Computed values

| compound | space group | method | result |
|---|---|---|---|
| Ce2CdN2Se2 | P42/nmc, #137 | r2SCAN | effective mass of electrons in the (001) plane 13 m_0 |
| CaPdGeO5 | C2/c, #15 | r2SCAN | CB effective mass me* at 12° from the a* direction 0.61 m_0; electron effective mass me* along the b direction 0.90 m_0; effective mass mn* for electrons 12° away from the c axis 3.7 m_0 |
| SrS4O13 | C2/c, #15 | r2SCAN | electron effective mass me* along the b direction 0.73 m_0; electron effective mass along a direction 14° from [101] 0.79 m_0; electron effective mass along a direction 12° from [10−1] 1.0 m_0 |
| CsK2CrF6 | P21/c, #14 | r²SCAN+U | electron effective mass me* along the b direction 12 m_0; conduction-band effective mass along a 22 m_0 |
| Li5CrF8 | Cmmm, #65 | r²SCAN+U | c-axis electron effective mass 8.5 m_0; conduction-band effective mass along a 9.9 m_0; electron effective mass me* along the b direction 16 m_0 |
| Na2BiPuO6 | R3 | r2SCAN | effective mass of electrons in the (001) plane 6.7 m_0; c-axis electron effective mass 5.0 m_0 |
| C4H18Cl2CuN10O2 | P-1, #2 | r²SCAN+rVV10 | electron effective mass me* along the b direction 32 m_0 |
| AgGeBO4 | I-4, #82 | r2SCAN | effective mass of electrons in the (001) plane 0.41 m_0; c-axis electron effective mass 0.43 m_0 |
| C8H8N4S | P-1 | r²SCAN+rVV10 | effective mass mn* for electrons 8° away from the c axis 5.3 m_0; electron effective mass me* (15° off the b-axis) 8.7 m_0; CB effective mass me* at 7° from the a* direction 11 m_0 |
| YAgS2 | Pnma, #62 | r2SCAN | electron effective mass me* along the b direction 0.54 m_0; c-axis electron effective mass 3.0 m_0; conduction-band effective mass along a 4.2 m_0 |
| LiTlUS3 | Cmcm, #63 | r2SCAN | conduction-band effective mass along a 2.1 m_0; c-axis electron effective mass 2.6 m_0; electron effective mass me* along the b direction 6.1 m_0 |
| Sr2VO(PO4)2 | Cc | r²SCAN+U | electron effective mass along [101] 0.97 m_0 |
| rubidium auride oxide | P63/mmc, #194 | r²SCAN+rVV10 | effective mass of electrons in the (001) plane 0.58 m_0; c-axis electron effective mass 0.83 m_0 |
| C12H13N5O2 | P-1 | r²SCAN+rVV10 | electron effective mass along a direction 24° from [1−1−1] 2.6 m_0; electron effective mass along a direction 18° from [11−1] 6.1 m_0; electron effective mass along a direction 23° from [101] 38 m_0 |
| NaAgZnF4 | Imma | r2SCAN | electron effective mass me* along the b direction 0.52 m_0; c-axis electron effective mass 0.55 m_0; conduction-band effective mass along a 0.60 m_0 |
| SrZnFe(PO4)2 | P-1, #2 | r²SCAN+U | effective electron mass at 18° to the a direction 0.74 m_0; electron effective mass along a direction 10° from [01−1] 0.90 m_0; electron effective mass along a direction 15° from [111] 1.0 m_0 |
| NbVS4 | Pm | r²SCAN+rVV10 | electron effective mass me* along the b direction 3.0 m_0; CB effective mass me* at 8° from the a* direction 3.8 m_0; effective mass mn* for electrons 8° away from the c axis 24 m_0 |
| Cs2RbZrCl6 | R-3m, #166 | r²SCAN+rVV10 | effective mass of electrons in the (001) plane 2.8 m_0; c-axis electron effective mass 2.4 m_0 |
| Na3BiHg2O6 | C2/m, #12 | r2SCAN | electron effective mass me* along the b direction 0.28 m_0; CB effective mass me* at 13° from the a* direction 0.30 m_0; effective mass mn* for electrons 13° away from the c axis 0.34 m_0 |
| Ca2ZrTiN4 | P2/m | r2SCAN | electron effective mass me* along the b direction 0.30 m_0; electron effective mass along a direction 2° from [101] 0.32 m_0; electron effective mass along [10−1] 0.50 m_0 |
| K2TlAsF6 | P1, #1 | r2SCAN | electron effective mass along a direction 3° from [10−1] 0.68 m_0; conduction-band effective mass 21° off the ac-plane normal 1.4 m_0; electron effective mass along a direction 2° from [111] 1.8 m_0 |
| HgMnAl4Se8 | P-4, #81 | r²SCAN+rVV10 | effective mass of electrons in the (001) plane 0.22 m_0; c-axis electron effective mass 0.33 m_0 |
| sodium hydrogen sulfate | P21/c, #14 | r2SCAN | electron effective mass me* along the b direction 0.53 m_0; electron effective mass along a direction 21° from [10−1] 0.56 m_0; electron effective mass along a direction 13° from [101] 0.58 m_0 |
| lanthanum oxyiodide | P4/nmm, #129 | r²SCAN+rVV10 | effective mass of electrons in the (001) plane 0.65 m_0; c-axis electron effective mass 6.2 m_0 |